Simulation summary

## Cu3Lu3SeS5 [P31m, No. 157]
GGA-PBEsol results
volume of the unit cell (Z = 1): 230.6 Å³

## Ta2NbTiN4 [Pmm2]
r2SCAN meta-GGA results
volume of the unit cell: 84.33 Å³
number of atoms in the cell: 8

## VRuO3 [R3c, No. 161]
GGA-PBE results
volume of the unit cell (hexagonal axes, Z = 6): 304.3 Å³

## Li3ClI2 [Imm2, No. 44]
r2SCAN meta-GGA results
volume of the unit cell (12 atoms): 339.8 Å³

## NiPt2Fe [P4/mmm, No. 123]
EAM (force field) results
volume of the unit cell (4 atoms): 50.90 Å³
volume per atom: 12.72 Å³

## neon [Fm-3m, No. 225]
HSE06+D3 results
remark: doubtful: the pseudopotential, basis or grid may have caused an error
volume of the unit cell (4 atoms): 72.22 Å³
volume per atom: 18.06 Å³

## ordered Ge1.5SnSi0.5N4 [Pm, No. 6]
GGA-PBEsol results
volume of the unit cell: 184.9 Å³
number of atoms in the cell: 14

## MnBeTe2 [I-42d, No. 122]
GGA-PBEsol results
volume of the unit cell (16 atoms): 404.5 Å³

## Sc2ZrS [R3m]
r2SCAN meta-GGA results
volume of the unit cell (hexagonal axes): 255.5 Å³
number of formula units Z: 3

## calcite-type gallium orthoborate
r2SCAN meta-GGA results
volume of the unit cell (hexagonal axes): 257.1 Å³
number of atoms in the cell: 30

## NiMgRb2F6 [P4/mmm, No. 123]
r2SCAN+U results
volume of the unit cell (10 atoms): 134.6 Å³

## TaWSi [Ima2]
GGA-PBEsol results
volume of the unit cell: 180.8 Å³
number of formula units Z: 4

## Ru8OsAs6 [R-3, No. 148]
SevenNet-0 (machine-learned potential) results
volume of the unit cell (hexagonal axes, 45 atoms): 709.7 Å³

## BiTe3 [C2, No. 5]
r2SCAN+rVV10 results
volume of the unit cell (Z = 4): 542.7 Å³

## lutetium polonide [Fm-3m, No. 225]
r2SCAN+rVV10 results
volume of the unit cell: 235.0 Å³
number of atoms in the cell: 8

## fluorite-type radium difluoride
r2SCAN+D3(BJ) results
volume of the unit cell (Z = 4): 258.7 Å³